| compound | space group | system | theory | remark | result |
|---|---|---|---|---|---|
| GdH3 | P63/mmc | (0001) surface, terminated by H over GdH | DFT-r2SCAN | - | local magnetic moment of the topmost Gd atoms 6.82 μB |
| C36H34N2NiO6 | P-1 | (01-1) surface, terminated by H over H (out of C2OH), H, CH, H, H (out of CH2), C2H (out of C3H2), C (out of CN), N (out of CN), CH (out of C3H2), CH (out of CH2), H, C, C2O (out of C2OH) and 3 H | r2SCAN+rVV10 | - | local magnetic moment of the topmost Ni atoms 1.64 μB |
| orthorhombic Cr2B | - | (010) surface, terminated by Cr over Cr2B2 | DFT-r2SCAN | - | local magnetic moment of the topmost Cr atoms 2.75 μB |
| Co3Ni4 | I4/mmm | (101) surface, ending in Ni over Co, Ni, Co, Ni and Co | DFT-r2SCAN | - | local magnetic moment of the topmost Ni atoms 0.87 μB; local magnetic moment of the topmost Co atoms 2.07 μB |
| Ti3P | P42/n | (001) surface, ending in Ti over Ti and TiP | DFT-r2SCAN | - | local magnetic moment of the topmost Ti atoms 0.98 μB |
| VO2(R) | - | (100) surface, terminated by O over V | DFT-r2SCAN | - | local magnetic moment of the topmost V atoms 0.48 μB |
| hexagonal Laves phase Co2Mg | - | (0001) surface, terminated by half a plane of Co over Mg | DFT-r2SCAN | - | local magnetic moment of the topmost Co atoms 2.03 μB |
| BiMnS2Cl | Pnma | (100) surface, ending in half a plane of S over Bi | DFT-r2SCAN | - | local magnetic moment of the topmost Mn atoms 4.30 μB |
| AuPdF4 | C2/c | (001) surface, terminated by half a plane of Au over F | DFT-r2SCAN | - | local magnetic moment of the topmost Pd atoms 0.40 μB |
| GaGdO3 | Pnma | (100) surface, terminated by 2 O over Gd | DFT-r2SCAN | - | local magnetic moment of the topmost Gd atoms 6.84 μB |
| RuUSb2 | P4/nmm | (100) surface, terminated by RuUSb2 over RuUSb2 | DFT-r2SCAN | - | local magnetic moment of the topmost U atoms 2.31 μB |
| BaV2P4O14 | P-1 | (001) surface, terminated by O over PO | r2SCAN+U | - | local magnetic moment of the topmost V atoms 1.54 μB |
| TiTe | P63/mmc | (10-10) surface, ending in Te over 2 Ti | DFT-r2SCAN | - | local magnetic moment of the topmost Ti atoms 1.28 μB |
| Nb4MnS8 | P63/mmc | (10-10) surface, terminated by half a plane of Nb over 2 S | DFT-r2SCAN | - | local magnetic moment of the topmost Mn atoms 3.93 μB |
| YbNi4Cd | F-43m | (100) surface, ending in half a plane of Yb over 2 Ni | DFT-r2SCAN | - | local magnetic moment of the topmost Yb atoms 0.21 μB |
| AlNiLa3S7 | P63 | (11-20) surface, terminated by half a plane of S over half a plane of Ni2Al2S2, half a plane of S and La | DFT-r2SCAN | - | local magnetic moment of the topmost Ni atoms 1.27 μB |
| AlCoDy3S7 | P63 | (10-10) surface, terminated by half a plane of Co over S, S, S, Dy, Dy, S, AlS, Dy, S, S, S, S, Dy, AlS, S, Dy, Dy, S, S, S and 2 Co | DFT-r2SCAN | 4f moments left out | local magnetic moment of the topmost Co atoms 2.14 μB |
| B20 MnSi | P213 | (100) surface, ending in MnSi over MnSi | DFT-r2SCAN | - | local magnetic moment of the topmost Mn atoms 3.26 μB |
| CuCa2O3 | Immm | (101) surface, terminated by Ca over O | DFT-r2SCAN | - | local magnetic moment of the topmost Cu atoms 0.51 μB |
| V3CrO9 | C2/c | (100) surface, terminated by half a plane of Cr over O | r2SCAN+U | - | local magnetic moment of the topmost Cr atoms 2.10 μB |
| SnCu3F8 | C222 | (101) surface, terminated by F (out of CuF2) over CuF (out of CuF2) and CuSnF4 | DFT-r2SCAN | - | local magnetic moment of the topmost Cu atoms 0.17 μB |
| Fe3VZr2 | R-3m | (01-12) surface, terminated by half a plane of VFe over Zr | DFT-r2SCAN | - | local magnetic moment of the topmost Fe atoms 2.54 μB; local magnetic moment of the topmost V atoms 2.10 μB; local magnetic moment of the topmost Zr atoms 0.48 μB |
| L10 NiCo | - | (100) surface, terminated by half a plane of Co over Ni | DFT-r2SCAN | - | local magnetic moment of the topmost Co atoms 2.05 μB; local magnetic moment of the topmost Ni atoms 0.87 μB |
| CuHPO4 | R-3 | (11-20) surface, terminated by O over PO, O and H | DFT-r2SCAN | - | local magnetic moment of the topmost Cu atoms 0.58 μB |